HSE06 run on (11-20) Sr3Ni3Ga4 surface [R3m, No. 160], 20.5 Å thin film finished: work function = 2.92 eV
HSE06 run on (10-10) MoCr2 surface [P63/mmc, No. 194], 12.4 Å thin film finished: work function = 4.54 eV